| Compound | Symmetry | Functional | Remark | Result |
|---|---|---|---|---|
| AgPtIn3 | No. 10 | PET-OMat-S (machine-learned potential) | - | volume of the conventional unit cell 221.2 Å³; number of formula units Z 2 |
| SnGe | No. 216 | r²SCAN+rVV10 | - | volume of the conventional unit cell 227.2 Å³; number of formula units Z 4 |
| HfMnNiZn2Ge4 | No. 38 | r²SCAN | - | volume of the conventional unit cell 2583 Å³; number of atoms in the cell 144 |
| WMoO6 | P4/mmm | SevenNet-0 (machine-learned potential) | - | volume of the conventional unit cell (8 atoms) 114.7 Å³ |
| stannite-type Cu2HgSnSe4 | - | MACE-MPA-0+D3(BJ) (machine-learned potential) | - | volume of the conventional unit cell 390.7 Å³; number of formula units Z 2 |
| Na3GaI4 | No. 139 | HSE | - | volume of the conventional unit cell (Z = 2) 560.0 Å³ |
| TiTaSi4 | No. 22 | PET-OMat-S (machine-learned potential) | - | volume of the conventional unit cell 346.8 Å³; number of atoms in the cell 24 |
| eta-AuSn4 | No. 68 | LAK | - | volume of the conventional unit cell 561.8 Å³; number of atoms in the cell 20; volume per atom 28.09 Å³ |
| Mo2RhCu | Pmmm | PET-OMAD-S (machine-learned potential) | - | volume of the conventional unit cell 55.20 Å³; number of formula units Z 1 |
| Sr2TiLaO6 | Fm-3m | MACE-MPA-0 (machine-learned potential) | - | volume of the conventional unit cell 622.7 Å³; number of formula units Z 4 |
| Sc2Te | No. 186 | LDA | - | volume of the conventional unit cell 147.2 Å³; number of atoms in the cell 6 |
| SnSb | No. 53 | N12 | - | volume of the conventional unit cell (16 atoms) 433.3 Å³ |
| D022 VPd3 | I4/mmm | PET-OMat-S (machine-learned potential) | not the ground state | volume of the conventional unit cell (Z = 2) 116.9 Å³ |
| Dy2Fe2PtSi5 | Ibam | GGA-PBE | - | volume of the conventional unit cell 623.2 Å³; number of formula units Z 4; volume per atom 15.58 Å³ |
| NbMo3O8 | No. 12 | GGA-PBEsol | - | volume of the conventional unit cell (24 atoms) 264.6 Å³; volume per atom 11.03 Å³ |
| CdInTeSe | No. 123 | CHGNet 0.3.0 (machine-learned potential) | - | volume of the conventional unit cell (4 atoms) 112.4 Å³; volume per atom 28.11 Å³ |
| NiAs-type AlP | - | HSE | - | volume of the conventional unit cell 63.56 Å³; number of formula units Z 2; volume per atom 15.89 Å³ |
| rock-salt LaSb | Fm-3m | r²SCAN+rVV10 | - | volume of the conventional unit cell (Z = 4) 278.6 Å³ |
| Y2SeI2 | No. 164 | r²SCAN+rVV10 | - | volume of the conventional unit cell (5 atoms) 156.4 Å³ |
| MoPdS4 | P21/c | r²SCAN | - | volume of the conventional unit cell (12 atoms) 200.9 Å³ |
| Ba2Sc2Se5 | No. 12 | r²SCAN | - | volume of the conventional unit cell 505.3 Å³; number of formula units Z 2 |
| BiSbAs2 | Pm | r²SCAN | - | volume of the conventional unit cell 111.3 Å³; number of atoms in the cell 4 |
| RuPd3Si3Ge | No. 6 | PET-MAD-S 1.6 (machine-learned potential) | - | volume of the conventional unit cell 117.6 Å³; number of atoms in the cell 8 |
| Ag2NiSn | No. 6 | GGA-PBEsol | - | volume of the conventional unit cell 130.5 Å³; number of atoms in the cell 8 |
| LaSH | P-6m2 | GGA-PBEsol | - | volume of the conventional unit cell (3 atoms) 52.77 Å³; volume per atom 17.59 Å³ |
| Sc2Zr | No. 63 | r²SCAN | - | volume of the conventional unit cell 290.0 Å³; number of formula units Z 4; volume per atom 24.17 Å³ |
| AlGa3P2As2 | No. 8 | GGA-PBEsol | - | volume of the conventional unit cell 342.9 Å³; number of formula units Z 2 |
| ZrTe3 | P21/m | optB88-vdW | - | volume of the conventional unit cell (Z = 2) 239.9 Å³ |
| AuTl2 | No. 140 | GGA-PBEsol | - | volume of the conventional unit cell (Z = 4) 291.3 Å³ |
| SrCaCdP2 | No. 36 | GGA-PBEsol | - | volume of the conventional unit cell 483.7 Å³; number of formula units Z 4 |
| MgHg2S3 | No. 9 | r²SCAN+D4 | - | volume of the conventional unit cell 589.8 Å³; number of formula units Z 4 |
| Cu3Sn | No. 221 | r²SCAN+rVV10 | - | volume of the conventional unit cell (4 atoms) 55.36 Å³ |